crystalline TaV on amorphous ZrO2 / r2SCAN (remark: a learned potential made the glass; this method failed its lab check) / WF_eff: 3.754 eV
InGaO3 (0001) [P63/mmc]/MgNb2O6 (100) [Pbcn] heterojunction / r²SCAN+rVV10 with HSE06 band edges / VBO (InGaO3 relative to MgNb2O6): 0.650 eV / CBO (InGaO3 relative to MgNb2O6): -1.24 eV
Hf4Ru5Sn (P4/mmm, no. 123) / r2SCAN / Hf 5d PDOS at E_F (states/eV/Hf atom): 0.13 / Ru 4d PDOS at E_F (states/eV/Ru atom): 0.12 / Sn 5s PDOS at E_F (states/eV/Sn atom): 0.002 / Sn 5p PDOS at E_F (states/eV/Sn atom): 0.030
MnCoRhGa (F-43m, no. 216) / r2SCAN / volume scaling exponent of the magnetic moment: 0.71 / bulk modulus: 169 GPa
PbSe2 (Pa-3), P on Se's site, in the growth that favours it most / r²SCAN+rVV10 with HSE06 band edges (remark: further charges may be stable) / defect formation energy at mid-gap: 0.21 eV
NbV2Se4 (C2/m, no. 12) / r2SCAN / bulk/shear modulus ratio: 1.44 / longitudinal speed of sound: 4.84 km/s / shear wave velocity: 2.90 km/s / mean sound speed: 3.21 km/s / θ_Debye: 351 K / κ_L,min: 0.80 W m-1 K-1
InGaN2 (I-42d, no. 122), Fe at the Ga position (Fe_Ga) / r²SCAN with HSE06 band edges / E_ZPL (electron capture, initial charge +1): 0.86 eV
BaTiN2 (P4/nmm, no. 129), temperature: 300 K / r2SCAN / a-axis lattice thermal conductivity of a single 100 nm grain: 7.1 W m-1 K-1 / b-axis κ_ph within one 100 nm crystallite: 7.1 W m-1 K-1 / grain-interior phonon thermal conductivity parallel to c at 100 nm grain size: 3.8 W m-1 K-1
Ti4Ru3Zn (Pmmm) / r2SCAN / EFG V_zz (Zn): -0.76 ×10²¹ V/m² / Zn quadrupolar asymmetry parameter η_Q: 0.05 / magnitude of C_Q(Zn): 2.23 MHz / frequency of the uppermost Zn NQR line: 0.670 MHz
fluorite-type calcium fluoride, Mo diffusing interstitially, q=+2 / HSE06 (remark: r2SCAN's barrier changed by -0.50 eV from the smaller supercell to the larger, so it may not be converged in the cell's size; The program warned of excitonic_instability at the lowest form or on the highest hop, so an electronic state may not be the lowest; At the highest saddle the closed shell isn't the lowest electronic state; If the spin changes on the way, to 2 unpaired electrons, the barrier in r2SCAN in the smaller cell could be as low as 3.77 eV; If the spin changes on the way, to 4 unpaired electrons, the barrier in r2SCAN could be as low as 2.74 eV; If the spin changes on the way, to 4 unpaired electrons, the barrier in HSE06 could be as low as 2.74 eV) / E_mig for 3D diffusion: 4.02 eV
SrYScTe4 (P2/m), electrons / HSE06 with spin–orbit coupling / (S²σ/τ)_max at T = 300 K subject to abs(S) ≥ 100 μV/K: 6.6 ×10¹⁰ W/(m K² s)
HfSnSe2Te2 (Pm) / rVV10 / E_f: -0.58 eV per atom
CsCdPdF6 (Imma, no. 74) / r2SCAN / shortest Pd–F distance: 1.96 Å / shortest Cd–F distance: 2.16 Å / shortest Cs–F distance: 3.06 Å
Pd5Ag2Sn (I4/mmm, no. 139) / r2SCAN / E_f: -0.30 eV per atom
TaV2C (C2221, no. 20), neutral C vacancy (Vac_C) / r2SCAN / change in net magnetic moment per vacancy: 0.00 μB
double perovskite Ca2ScSbO6, temperature: 600 K / r2SCAN / median mean free path of heat-carrying phonons: 19 nm / median group velocity of heat-carrying phonons: 3.9 km/s / thermal-conductivity-weighted median phonon lifetime: 4.0 ps